Calculated properties

We ran MACE-MPA-0 (machine-learned potential) on tetragonal CaPdSi (calcium palladium silicide) [P4/nmm] and found that its conventional cell volume is 124.8 Å³ and its number of formula units Z is 2.